Zn2Ni3Mo (P4/mmm) by r²SCAN -> ρλ along the worst axis 11.7 ×10⁻¹⁶ Ω m²
Ga5AgMg4 (P4/mmm) by r²SCAN -> ρλ along the worst axis 13.9 ×10⁻¹⁶ Ω m²
LaPt2Ga2 (P4/nmm) by r²SCAN -> ρλ along the worst axis 36.1 ×10⁻¹⁶ Ω m²
CaPt2As2 (P4/nmm) by r²SCAN -> ρλ along the worst axis 32.8 ×10⁻¹⁶ Ω m²
Pb3NiY5 (P63/mcm) by r²SCAN -> ρλ along the worst axis 40.6 ×10⁻¹⁶ Ω m²
Zr5Ti (P-62m) by r²SCAN -> ρλ along the worst axis 30.6 ×10⁻¹⁶ Ω m²
ordered Mg0.5Zn0.5Zr3 (P4/mmm) by r²SCAN -> ρλ along the worst axis 20.2 ×10⁻¹⁶ Ω m²
In3Pt (Pnma) by r²SCAN -> ρλ along the worst axis 23.4 ×10⁻¹⁶ Ω m²
ScRh3Si7 (R-3c) by r²SCAN -> ρλ along the worst axis 127 ×10⁻¹⁶ Ω m²
RuTaZr (Cmcm) by r²SCAN -> ρλ along the worst axis 29.5 ×10⁻¹⁶ Ω m²
GaCuCaSr (Amm2) by r²SCAN -> ρλ along the worst axis 51.5 ×10⁻¹⁶ Ω m²
ScPd2Ba3O9 (P-3m1) by r²SCAN -> ρλ along the worst axis 56.7 ×10⁻¹⁶ Ω m², transport spin polarization Pt -99 %
Ga3IrBa4 (Pmm2) by r²SCAN -> ρλ along the worst axis 61.5 ×10⁻¹⁶ Ω m²
CaAgGa2Al2 (P-3m1) by r²SCAN -> ρλ along the worst axis 18.0 ×10⁻¹⁶ Ω m²
CaSr7N3 (P3m1) by r2SCAN+rVV10 -> ρλ along the worst axis 106 ×10⁻¹⁶ Ω m², transport spin polarization Pt 25 %
Pt2PrB2C (I4/mmm) by r²SCAN -> ρλ along the worst axis 13.5 ×10⁻¹⁶ Ω m²